DFT results

X2-Lu2SiO5 [C2/c, monoclinic]
functional: DFT (r2SCAN)
elastic constant (C11): 245 GPa
elastic constant (C12): 74.9 GPa
elastic constant (C13): 89.0 GPa
elastic constant (C22): 215 GPa
elastic constant (C23): 28.5 GPa
elastic constant (C33): 179 GPa